{"compound": "tetragonal Eu₂RbCsSb₂", "space_group": "P4mm", "method": "r2SCAN+rVV10", "formation energy per atom [eV per atom]": -0.94}
{"compound": "rhombohedral LiAlSe₂ (lithium aluminum diselenide)", "space_group": "R3̄m", "method": "SCAN", "formation energy per atom [eV per atom]": -1.16}
{"compound": "orthorhombic Sn₃Cu₆In₂Sr₄Ge₅", "space_group": "Fmm2", "method": "r2SCAN+SOC", "remark": "doubtful: it includes the strain energy of another functional's geometry", "formation energy per atom [eV per atom]": -0.36}
{"compound": "Zn2SnSb3", "space_group": "Cc", "method": "r2SCAN+rVV10", "formation energy per atom [eV per atom]": -0.03}